Simulation summary

Q: What does r2SCAN give for Sc3PbC (Pm-3m, cubic)?
A: The real part of the dielectric function at 633 nm is 9.3 and the ε_2 at 633 nm is 19.

Q: What does r2SCAN give for Au4GeP10 (R3m, rhombohedral)?
A: The real part of the dielectric function at 633 nm is 16 and the ε_2 at 633 nm is 13.

Q: What does r2SCAN give for MgAu8Sn2 (Immm, orthorhombic)?
A: The real part of the dielectric function at 633 nm is -18 and the ε_2 at 633 nm is 15.

Q: What does r2SCAN give for YNi2Al10 (Cmcm, orthorhombic)?
A: The real part of the dielectric function at 633 nm is -11 and the ε_2 at 633 nm is 29.

Task: estimate the r2SCAN result for WRu3Ga2 (P4/mmm, tetragonal).
Answer: real part of the dielectric function at 633 nm 11 and ε_2 at 633 nm 25

Task: estimate the r²SCAN+rVV10 result for Y3Bi2As (I4/mmm, tetragonal).
Answer: real part of the dielectric function at 633 nm 9.2 and ε_2 at 633 nm 12

Task: estimate the r2SCAN result for NiRu3P8 (P2/m, monoclinic).
Answer: real part of the dielectric function at 633 nm 19 and ε_2 at 633 nm 10

Q: What does r2SCAN give for ScHfPdAu (F-43m, cubic)?
A: The real part of the dielectric function at 633 nm is -5.1 and the ε_2 at 633 nm is 7.1.

Q: What does r²SCAN+rVV10 give for Cu2InGeTe4 (I-42m, tetragonal)?
A: The real part of the dielectric function at 633 nm is 9.5 and the ε_2 at 633 nm is 7.1.

Task: estimate the r2SCAN result for HfNbMoAl (F-43m, cubic).
Answer: real part of the dielectric function at 633 nm 4.0 and ε_2 at 633 nm 19

Q: What does r2SCAN give for Y2NiP (Amm2, orthorhombic)?
A: The real part of the dielectric function at 633 nm is 5.5 and the ε_2 at 633 nm is 16.

Task: estimate the r2SCAN result for CoSnGe (F-43m, cubic).
Answer: real part of the dielectric function at 633 nm 10 and ε_2 at 633 nm 22